{"formula": "AlWB", "sg": "Cmcm", "xc": "optPBE-vdW", "calculated band gap [eV]": 0.00}
{"formula": "VSrRbBr₆", "sg": "P-31c", "xc": "r2SCAN+U+rVV10", "field gradient Vzz (Br) [×10²¹ V/m²]": 19.4, "field gradient's asymmetry (Br)": 0.39, "quadrupole coupling size (Br) [MHz]": 145, "highest NQR line (Br) [MHz]": 74.2}
{"formula": "Zn₂OS", "sg": "I-42d", "xc": "r²SCAN", "electron Frohlich coupling": 0.616, "electron polaron binding [meV]": 34, "electron polaron mass [m_e]": 0.21, "hole Frohlich coupling": 1.61, "hole polaron binding [meV]": 91, "mean longitudinal polar phonon [meV]": 55}
{"formula": "AgPF₆", "sg": "R-3", "xc": "r²SCAN", "electron density of states mass [m_e]": 0.64, "effective density of conduction states at 300 K [per cm³]": 1.3e+19, "distance to the next valence band [eV]": 0.00}
{"formula": "AlInAs₂(112) [zincblende (110)]/AlGaAs₂(112) [zincblende (110)] interface, coincidence cell 2", "xc": "HSE", "remark": "not checked against measurements", "valence offset (film less substrate) [eV]": 0.15, "conduction offset (film less substrate) [eV]": -0.21}
{"formula": "RhAlLa₂O₆", "sg": "Fm-3m", "xc": "r²SCAN", "highest NQR line (O) [MHz]": 1.29}
{"formula": "orthorhombic SiAs₂", "case": "p-type conduction", "xc": "r2SCAN + spin-orbit coupling", "remark": "The undoped crystal's own electrons and holes change the coefficient by 10 μV/K or more up to 10¹⁸ per cm³ at 900 K, and the second set's often at heavier doping and lower temperature too. Those values hang on the gap, and on giving electrons and holes the same relaxation time. r2SCAN usually makes a gap too narrow. HSE06 gives these bands a gap of 1.50 eV", "Seebeck coefficient at 300 K (doping 1e+18 per cm³) [μV/K]": 428, "Seebeck coefficient at 300 K (doping 1e+19 per cm³) [μV/K]": 238, "Seebeck coefficient at 300 K (doping 1e+20 per cm³) [μV/K]": 97, "Seebeck coefficient at 300 K (doping 1e+21 per cm³) [μV/K]": 27}
{"formula": "SrLaAsSe", "sg": "R3m", "case": "Se vacancy", "xc": "r2SCAN+rVV10 with HSE06 band edges", "remark": "further charges may be stable", "transition level above valence band (+2/+1) [eV]": 0.69, "transition level below conduction band (+2/+1) [eV]": 0.68}